Computed values

AlB2-type YB₂
functional: GGA-PBE
unit cell volume: 36.27 Å³
number of atoms in the cell: 3

CsTlGeOSe2 [C2/m]
functional: r2SCAN+rVV10
unit cell volume: 708.5 Å³
number of atoms in the cell: 24

YPd₆Zn₆ intermetallic [Immm]
functional: r²SCAN
unit cell volume (Z = 2): 393.9 Å³

zirconium iridium platinum silicide Zr₂IrPtSi₂ [Pmn2₁]
functional: MACE-MPA-0 (machine-learned potential)
unit cell volume: 197.2 Å³
number of formula units Z: 2

lanthanum hafnium oxide La₂HfO₄ [P3m1]
functional: r²SCAN
unit cell volume (56 atoms): 979.4 Å³

vanadium oxide VO₂ [I4/mmm]
functional: MACE-MPA-0 (machine-learned potential)
unit cell volume: 586.9 Å³
number of formula units Z: 8
volume per atom: 24.45 Å³

barium ruthenium phosphide BaRuP [P4/nmm]
functional: r²SCAN
unit cell volume: 164.7 Å³
number of formula units Z: 2

Ga₂SSe₂ [Imm2]
functional: r²SCAN
unit cell volume (10 atoms): 242.6 Å³

cobalt nickel germanide CoNi₃Ge₄ [Pm]
functional: r²SCAN
unit cell volume (Z = 1): 105.2 Å³

RuO2 [Pa-3]
functional: r2SCAN+rVV10
unit cell volume (12 atoms): 112.9 Å³

Ca₃BN₃ [P4/mmm]
functional: MACE-MPA-0 (machine-learned potential)
unit cell volume (Z = 1): 104.0 Å³

CeBiMg₂Mo₆O₂₄ [P2₁]
functional: r²SCAN
unit cell volume (68 atoms): 1241 Å³
volume per atom: 18.25 Å³

barium beryllium oxide BaBeO₂ [P3₁21]
functional: r²SCAN
unit cell volume (12 atoms): 167.2 Å³

CaIrAu intermetallic [Imma]
functional: PET-OMat-S (machine-learned potential)
unit cell volume: 235.4 Å³
number of atoms in the cell: 12

ZrAuAg intermetallic [I4mm]
functional: r2SCAN+SOC
unit cell volume: 112.2 Å³
number of atoms in the cell: 6

Ba2MgPt2Sn3 [Cm]
functional: r²SCAN
unit cell volume (Z = 2): 434.1 Å³